DFT results

formula  symmetry  functional  remark  result  measured
SnVO<sub>2</sub>  P2<sub>1</sub>/c  PET-OMat, harmonic, on a structure that the potential relaxed and DFT didn't  -  MLIP ratio of the top to the bottom of the first phonon gap (1 if gapless) 1; zero-point energy from a machine-learned potential 53.9 meV per atom; vibrational entropy at 298 K from a machine-learning potential 99.2 J/(mol K)  -
Sc<sub>2</sub>O<sub>2</sub>S (scandium oxysulphide)  P-3m1  DFT (r2SCAN)  -  entropy at 298.15 K 90.90 J/(mol K)  Sc2O2S (hexagonal, P63/mmc): standard entropy 90.8 J/(mol K) (298 K)
SrSn<sub>2</sub>Sb  P4/mmm  r2SCAN+rVV10  -  energy above hull (E<sub>hull</sub>) 134 meV per atom; cohesive energy E<sub>c</sub> 3.37 eV/atom; electronic density of states at the Fermi level N(E<sub>F</sub>) 0.54 per eV per atom; band value of the electronic specific heat coefficient 5.12 mJ/(mol K²); crystallographic density D<sub>x</sub> 6.55 g/cc; formation energy with SOC -0.456 eV/atom  -
Ti2FeNiIr2Al2  P-4m2  DFT (r2SCAN)  -  energy above hull (E<sub>hull</sub>) 0.0 meV per atom; cohesive energy E<sub>c</sub> 5.84 eV/atom; electronic density of states at the Fermi level N(E<sub>F</sub>) 0.41 per eV per atom; band value of the electronic specific heat coefficient 7.76 mJ/(mol K²); crystallographic density D<sub>x</sub> 10.03 g/cc; formation energy with SOC -0.820 eV/atom  -
Li<sub>2</sub>SeO<sub>4</sub>·H<sub>2</sub>O  P2<sub>1</sub>  DFT (r2SCAN)  -  heat capacity at constant volume (50 K) 30 J/(mol K); heat capacity at constant volume (100 K) 66 J/(mol K); heat capacity at constant volume (200 K) 123 J/(mol K); heat capacity at constant volume (298 K) 159 J/(mol K); heat capacity at constant volume (600 K) 204 J/(mol K); heat capacity at constant volume (1000 K) 223 J/(mol K)  -
LuNi<sub>4</sub>Au  F-43m  DFT (r2SCAN)  -  energy above hull (E<sub>hull</sub>) 4 meV per atom; cohesive energy E<sub>c</sub> 4.77 eV/atom; electronic density of states at the Fermi level N(E<sub>F</sub>) 0.86 per eV per atom; band value of the electronic specific heat coefficient 12.12 mJ/(mol K²); crystallographic density D<sub>x</sub> 12.51 g/cc; formation energy with SOC -0.386 eV/atom  -
SrRu<sub>4</sub>Bi<sub>12</sub>  Im-3  r2SCAN+rVV10  -  energy above hull (E<sub>hull</sub>) 56 meV per atom; cohesive energy E<sub>c</sub> 3.56 eV/atom; electronic density of states at the Fermi level N(E<sub>F</sub>) 0.76 per eV per atom; band value of the electronic specific heat coefficient 30.4 mJ/(mol K²); crystallographic density D<sub>x</sub> 10.94 g/cc; formation energy with SOC -0.032 eV/atom  -
Li2Sr3Tl  P-3m1  DFT (r2SCAN)  -  energy above hull (E<sub>hull</sub>) 21 meV per atom; cohesive energy E<sub>c</sub> 1.97 eV/atom; electronic density of states at the Fermi level N(E<sub>F</sub>) 0.72 per eV per atom; band value of the electronic specific heat coefficient 10.14 mJ/(mol K²); crystallographic density D<sub>x</sub> 3.75 g/cc; formation energy with SOC -0.219 eV/atom  -
Pd<sub>3</sub>Bi  -  DFT (r2SCAN)  -  relative formation volume -15.35 %; heat of formation (ΔH<sub>form</sub>) -96.56 kJ/mol; formation energy relative to competing phases -6.56 kJ/mol; Young's modulus E 84.200 GPa; bulk modulus 137.9 GPa; polycrystalline shear modulus 30.1 GPa  -
Pb2O3  R-3  r2SCAN+rVV10  -  heat capacity at constant volume (50 K) 32.5 J/(mol K); heat capacity at constant volume (100 K) 59.0 J/(mol K); heat capacity at constant volume (200 K) 91.5 J/(mol K); heat capacity at constant volume (298 K) 106.5 J/(mol K); heat capacity at constant volume (600 K) 119.5 J/(mol K); heat capacity at constant volume (1000 K) 123.0 J/(mol K)  Pb2O3 (P21/c): heat capacity 107.7 J/(mol K) (298.15 K)
amorphous 52SnO<sub>2</sub>-32.4ZnO-11Ga<sub>2</sub>O<sub>3</sub>-4.6In<sub>2</sub>O<sub>3</sub> (mol%)  -  r2SCAN+rVV10  a learned potential made the glass  S<sub>vib</sub>(300 K) 2.49 k_B per atom; energy of zero-point motion 65.9 meV per atom  -
Ti<sub>2</sub>PdGe<sub>2</sub>  C2/m  DFT (r2SCAN)  -  energy above hull (E<sub>hull</sub>) 108 meV per atom; cohesive energy E<sub>c</sub> 4.84 eV/atom; electronic density of states at the Fermi level N(E<sub>F</sub>) 0.53 per eV per atom; band value of the electronic specific heat coefficient 6.30 mJ/(mol K²); crystallographic density D<sub>x</sub> 7.21 g/cc  -